Crystal  Space group  measured  Method  ΔHf [eV atom⁻¹]
YCoIrGa2  P4/nmm  -  PBE  -0.56
Sn5C6Te3  P3m1  -  r²SCAN+rVV10  0.00
Ta2WN3  P-6m2  -  PET-MAD-S 1.6 (machine-learned potential)  -0.93
Eu(OH)3  P21/m  Eu(OH)3 (amorphous): formation enthalpy -1317 kJ/mol  r²SCAN+rVV10  -1.86